DFT results

Crystal & Symmetry & Method & Remark & Result \\
\hline
α-BaCu2Se2 & - & DFT-r2SCAN & - & unit cell volume (20 atoms) 433.5 Å³ \\
FePt3Si4 & R3 & SevenNet-l3i5 (machine-learned potential) & - & unit-cell volume (hexagonal axes) 332.5 Å³; number of formula units Z 3 \\
Cr1 Dy2 Ge1 O8 & I-4m2 & DFT-r2SCAN & - & unit-cell volume 315.6 Å³; number of formula units Z 2 \\
Zn3Al & P63/mmc & DFT-r2SCAN & - & cell volume 119.2 Å³; number of atoms in the cell 8 \\
Pd2RuPtGe4 & Pm & MACE-MPA-0 (machine-learned potential) & - & cell volume 129.6 Å³; number of formula units Z 1 \\
AlGaAsSb & R3m & r2SCAN+rVV10 & - & cell volume (hexagonal axes) 310.8 Å³; number of formula units Z 3; volume per atom 25.90 Å³ \\
Cu3 In1 O6 & C2/m & DFT-r2SCAN & - & cell volume 243.2 Å³; number of atoms in the cell 20; volume per atom 12.16 Å³ \\
Al2 Be1 Se1 Te3 & P1 & DFT-PBEsol & - & cell volume 186.0 Å³; number of formula units Z 1; volume per atom 26.58 Å³ \\
Rb4Sr2Sb2O & I4/mmm & DFT-PBEsol & - & unit cell volume 572.6 Å³; number of atoms in the cell 18 \\
Ga1 Ni1 Sc1 & P-62m & DFT-PBEsol & - & unit cell volume 136.0 Å³; number of formula units Z 3; volume per atom 15.11 Å³ \\
Co2 Ge1 Ni2 Si3 & Pm & SevenNet-l3i5 (machine-learned potential) & doubtful: it relaxed to a cell whose proportions differ from the given one's by over 8% & unit-cell volume 98.38 Å³; number of formula units Z 1 \\
Fe1 In1 O5 Pt1 & P2/m & r2SCAN+U & - & unit cell volume (32 atoms) 398.7 Å³ \\
CsCl-type H4NF & - & DFT (LDA) & - & unit-cell volume 31.93 Å³; number of atoms in the cell 6 \\
Ba1 In1 Sc1 Te4 & I-4 & r2SCAN+rVV10 & - & unit cell volume (14 atoms) 532.6 Å³ \\
MnFeRuO6 & P312 & r2SCAN+U & - & unit-cell volume 90.36 Å³; number of atoms in the cell 9; volume per atom 10.04 Å³ \\
ordered ZnSe0.5S0.5 & P3m1 & r2SCAN+D3(BJ)-ATM & - & volume of the conventional unit cell 167.2 Å³; number of atoms in the cell 8 \\
Al1 N3 Si1 Sr1 & P2_1 & DFT-r2SCAN & - & unit cell volume (Z = 2) 146.5 Å³; volume per atom 12.21 Å³ \\
Nb1 Ta1 Te1 & P4mm & vdW-DF3-opt1 & - & cell volume V (Z = 2) 128.2 Å³; volume per atom 21.36 Å³ \\
Se & Pm-3m & MACE-MPA-0 (machine-learned potential) & - & unit-cell volume (1 atom) 23.45 Å³ \\
CuO & P42/mmc & DFT-PBE & - & volume of the conventional unit cell (Z = 2) 44.79 Å³; volume per atom 11.20 Å³ \\
Mo2ZnC & P-6m2 & BLYP & - & conventional cell volume (Z = 1) 55.26 Å³ \\
K3OsNb2O9 & P-3m1 & DFT-r2SCAN & - & conventional cell volume 186.4 Å³; number of atoms in the cell 15 \\
Cu2 N3 Rh1 Sr1 & Pm & DFT-r2SCAN & - & unit cell volume 353.0 Å³; number of formula units Z 3 \\
Sr2AgO2I & R-3m & vdW-DF & - & unit cell volume (hexagonal axes, Z = 3) 478.4 Å³ \\